Computed values

compound; symmetry; theory; unit cell volume (12 atoms) [Å³]
Zr8Cu2FeNi intermetallic; P422, No. 89; SevenNet-l3i5 (machine-learned potential); 227.5